DFT results

Crystal & Symmetry & System & Method & Remark & Result & expt. \\
\hline
amorphous Mg59Si41 oxynitride with 12% N & - & - & a learned potential & - & volumetric mass density 2.789 g/cm3; atomic number density 83.605 atoms/nm³; ⟨CN_cation⟩ 4.516 & - \\
chalcopyrite AgInSe2 & I-42d & no spin & r²SCAN+rVV10 & - & ρ$_{calc}$ 5.73 g/cm3; cohesion energy 3.30 eV atom⁻¹ & AgInSe2 (I-42d): cohesive energy = 3.122 eV per atom (heat of atomization); AgInSe2 (chalcopyrite, I-42d): density = 5.81 g/cm³ (X-ray) \\
Tl2PdAs4Se6S2 & P-1 & - & r²SCAN+rVV10 & - & ρ$_{calc}$ 5.73 g/cm3; energy relative to the most stable decomposition products 25 meV per atom & - \\
Ni$_7$Zn & No. 225 & - & DFT-PBEsol & - & ρ$_{calc}$ 9.32 g/cm3; DOS at E$_F$ 1.21 per eV per atom & - \\
Ruddlesden-Popper SrLa2Al2O7 & I4/mmm & - & DFT-r2SCAN & - & ρ$_{calc}$ 6.10 g/cm3; energy relative to the most stable decomposition products 8 meV per atom; cohesion energy 6.57 eV atom⁻¹ & - \\
Bi$_3$SbTe$_6$ & No. 11 & - & r²SCAN+D4 & - & ρ$_{calc}$ 6.99 g/cm3; energy relative to the most stable decomposition products 40 meV per atom & - \\
glassy 80.2In$_2$O$_3$-19.8SnO$_2$ (mol%) & - & - & r²SCAN+rVV10 & a learned potential made the glass & volumetric mass density 6.805 g/cm3; Young's modulus 107.238 GPa; ⟨CN_cation⟩ 5.628; mean bond length ⟨d⟩ 2.147 Å; ΔE$_f$ -1.778 eV atom⁻¹ & - \\
Ce3Ga & Pm-3m & - & DFT-r2SCAN & - & ρ$_{calc}$ 7.84 g/cm3 & - \\
glassy Ge$_{32}$Sb$_{27}$Te$_{41}$ & - & - & r²SCAN+rVV10 & a learned potential made the glass & volumetric mass density 5.661 g/cm3; Young's modulus 28.425 GPa; mean coordination number ⟨r⟩ 2.993; mean bond length ⟨d⟩ 2.742 Å; ΔE$_f$ 0.074 eV atom⁻¹ & - \\
Ti$_2$WN$_4$ & No. 65 & - & DFT-r2SCAN & - & ρ$_{calc}$ 7.47 g/cm3; cohesion energy 6.38 eV atom⁻¹; DOS at E$_F$ 0.36 per eV per atom & - \\
CrFe$_3$Si$_4$ & No. 146 & - & DFT-r2SCAN & - & ρ$_{calc}$ 6.11 g/cm3; energy relative to the most stable decomposition products 22 meV per atom; cohesion energy 4.76 eV atom⁻¹; DOS at E$_F$ 0.16 per eV per atom & - \\
Ti$_3$Cu$_2$ & No. 139 & - & r²SCAN+rVV10 & - & ρ$_{calc}$ 6.16 g/cm3; energy relative to the most stable decomposition products 55 meV per atom; cohesion energy 4.67 eV atom⁻¹; DOS at E$_F$ 1.10 per eV per atom & - \\